DFT results

When As2 S1 Se2 (space group Pnma, no. 62) is calculated with r2SCAN+D4, the total magnetic moment per atom is 0.0 μB/atom.

When Ir5 Ti6 V1 (space group Cmmm, no. 65) is calculated with r2SCAN, the total magnetic moment per atom is 0.0 μB/atom.